InGaAl2N4 (No. 8)
functional: DFT (r2SCAN)
conventional cell volume: 190.4 Å³
number of formula units Z: 2